Calculated properties

YBiO3 (yttrium bismuth oxide) (space group #161) | r²SCAN+rVV10 | magnetic moment per formula unit 0.00 μB
intermetallic CoPd4Ga5 (space group #123) | GGA-PBEsol (remark: another spin order may be lower) | magnetic moment 0.67 μB per formula unit
Cs3Y2ScSe3S3 (space group #8) | r²SCAN | magnetic moment per formula unit 0.00 μB
OsVF8 (space group P-1) | r²SCAN+U (remark: the magnetic order is undecided) | net moment per formula unit 0.00 μB
L12-ordered Fe3Au | AM05 | total magnetic moment 7.75 μB per formula unit
intermetallic CoAg2Al2 (space group #107) | r²SCAN+rVV10 (remark: another spin order may be lower) | magnetic moment per formula unit 1.05 μB
orthorhombic Cr2Mo3O12 (space group Pbcn) | r²SCAN+U | magnetic moment 0.00 μB/formula unit
Cs2KMoBr6 (cesium potassium molybdenum bromide) (space group #225) | LDA+SOC (remark: other calculations of this phase find no net moment) | total spin moment per formula unit 2.99 μB